Calculated properties

Within r²SCAN+SOC, CB electrons in AgPrSn in No. 186 (remark: The undoped crystal's own electrons and holes change the coefficient by 10 μV/K or more up to 10²¹ per cm³ at 300 K, up to 10²¹ at 600 K and up to 10²¹ at 900 K, and the second set's often at heavier doping and lower temperature too. Those values hang on the overlap, and on giving electrons and holes the same relaxation time. r2SCAN can close a real gap. In the DFT code and without spin-orbit coupling, HSE06 gives these bands no gap) is found to have a highest power factor over relaxation time (300 K) of 4.3 ×10¹⁰ W/(m K² s), a highest power factor over relaxation time (600 K) of 12 ×10¹⁰ W/(m K² s) and a highest power factor over relaxation time (900 K) of 18 ×10¹⁰ W/(m K² s).

Within r²SCAN+SOC, CB electrons in ordered In0.75Al0.25As in No. 215 (remark: The undoped crystal's own electrons and holes change the coefficient by 10 μV/K or more up to 10¹⁸ per cm³ at 900 K, and the second set's often at heavier doping and lower temperature too. Those values hang on the gap, and on giving electrons and holes the same relaxation time. r2SCAN usually makes a gap too narrow. HSE06 gives these bands a gap of 0.93 eV) is found to have a highest power factor over relaxation time (300 K) of 0.87 ×10¹⁰ W/(m K² s), a highest power factor over relaxation time (600 K) of 2.4 ×10¹⁰ W/(m K² s) and a highest power factor over relaxation time (900 K) of 4.8 ×10¹⁰ W/(m K² s).